Simulation summary

Formula	Symmetry	System	Functional	Theoretical bandgap [eV]
Zr2Ag2Tl3Sn	Fmmm	-	HSE06	0.0
C2H6N10O2	P-1	at 6 GPa	LDA	2.9
RbMnPdCl6	Cm	-	HSE06	1.4
NiNTe	P21/c	-	HSE06	0.0